At the r²SCAN level, HfTi$_{6}$In$_{5}$ (Immm, no. 71) shows a ΔH$_{f}$ of -0.21 eV/atom.
At the r²SCAN level, ZrAlGa2 (P4/mmm) shows a ΔH$_{f}$ of -0.49 eV/atom.
According to r²SCAN, Cs$_{2}$SrSnI$_{6}$ (P2$_{1}$/m, no. 11) has a ΔH$_{f}$ of -1.49 eV/atom.
According to r2SCAN+U+rVV10, Rb$_{3}$VBr$_{7}$ (Cm, no. 8) has a ΔH$_{f}$ of -1.42 eV/atom.
According to r²SCAN, TlCuF3 (I4/mcm) has a ΔH$_{f}$ of -1.91 eV/atom.
At the r²SCAN level, Ce2RuRh3P4 (P-4m2) shows a ΔH$_{f}$ of -1.21 eV/atom.
According to rSCAN, MgGa$_{2}$GeO$_{6}$ (R3, no. 146) (remark: doubtful: it includes the strain energy of another functional's geometry) has a ΔH$_{f}$ of -2.25 eV/atom.
At the OFR2 level, HfZrMoSe$_{6}$ (P312, no. 149) (remark: doubtful: it includes the strain energy of another functional's geometry) shows a ΔH$_{f}$ of -1.07 eV/atom.
According to PBEsol+D3(BJ), LaAuO$_{2}$ (P2/c, no. 13) (remark: doubtful: it includes the strain energy of another functional's geometry) has a ΔH$_{f}$ of -2.14 eV/atom.
According to r2SCAN+U, KDy$_{2}$CuO$_{4}$ (P-3m1, no. 164) has a ΔH$_{f}$ of -2.90 eV/atom.
According to r2SCAN+rVV10, corrected for spin-orbit coupling, epsilon-tellurium tetraiodide has a ΔH$_{f}$ of -0.12 eV/atom. Measurements on TeI4 (phase not stated) find a formation enthalpy of -42.16 kJ/mol (298.15 K, e.m.f.).
According to PET-OMAD-S (machine-learned potential), zirconium triselenide (Cmcm, no. 63) (remark: doubtful: it includes the strain energy of another functional's geometry) has a ΔH$_{f}$ of -1.09 eV/atom.
According to r²SCAN, Nb$_{5}$VPt$_{2}$ (P-4m2, no. 115) has a ΔH$_{f}$ of -0.45 eV/atom.
According to r²SCAN, La$_{2}$NiAg (P4/mmm, no. 123) has a ΔH$_{f}$ of -0.22 eV/atom.
At the PBEsol level, Hg$_{5}$Mg$_{2}$Se$_{7}$ (R-3m, no. 166) shows a ΔH$_{f}$ of -0.41 eV/atom.
According to r2SCAN+SOC, Mo$_{3}$Cu$_{2}$ (I4/mmm, no. 139) has a ΔH$_{f}$ of 0.26 eV/atom.
At the LDA level, iron chromite (Fd-3m, no. 227) shows a ΔH$_{f}$ of -1.84 eV/atom. In the lab, it shows a formation enthalpy of -1446.4 kJ/mol (spinel, 298 K).
According to r²SCAN, Eu$_{2}$Y$_{2}$Se$_{5}$ (C2/c, no. 15) has a ΔH$_{f}$ of -2.25 eV/atom.
At the r²SCAN level, Li$_{2}$ThPd$_{5}$ (I4/mmm, no. 139) shows a ΔH$_{f}$ of -0.69 eV/atom.
At the r²SCAN level, RbMgAgTe$_{2}$ (I-4m2, no. 119) shows a ΔH$_{f}$ of -0.92 eV/atom.
According to r²SCAN, SrCu$_{2}$Sn$_{2}$ (P4/nmm, no. 129) has a ΔH$_{f}$ of -0.35 eV/atom.
According to HSE06, NaCl-type magnesium selenide has a ΔH$_{f}$ of -1.40 eV/atom. Experiment gives MgSe (Fm-3m) a formation enthalpy of -272 kJ/mol (NaCl type (B1), 298 K).
At the LDA level, SnBi4S7 (P-3m1) (remark: doubtful: it includes the strain energy of another functional's geometry) shows a ΔH$_{f}$ of -0.45 eV/atom.
At the HSE06 level, BaAu3Ga (I4mm) (remark: doubtful: it includes the strain energy of another functional's geometry) shows a ΔH$_{f}$ of -0.54 eV/atom.
At the r²SCAN level, Cu$_{2}$Au$_{2}$SnPbO$_{4}$ (C2, no. 5) shows a ΔH$_{f}$ of -0.68 eV/atom.
At the rMS-RPBEl level, HfCr3C2N2 (C2/m) (remark: doubtful: it includes the strain energy of another functional's geometry) shows a ΔH$_{f}$ of -0.18 eV/atom.
According to PBEsol, Cu2CaSiS3Se (Cm) has a ΔH$_{f}$ of -0.85 eV/atom.
At the HSE06 level, Cu2AlGa3O8 (R-3m) shows a ΔH$_{f}$ of -1.76 eV/atom.
According to r²SCAN, K$_{2}$HfWO$_{6}$ (Fm-3m, no. 225) has a ΔH$_{f}$ of -2.79 eV/atom.
At the r²SCAN level, Na$_{2}$SrCaF$_{8}$ (Imm2, no. 44) shows a ΔH$_{f}$ of -3.03 eV/atom.
At the r²SCAN level, HfZrNiP (P2$_{1}$/m, no. 11) shows a ΔH$_{f}$ of -1.07 eV/atom.
At the BLYP level, CaAu2Sn7 (I4/mmm) shows a ΔH$_{f}$ of -0.09 eV/atom.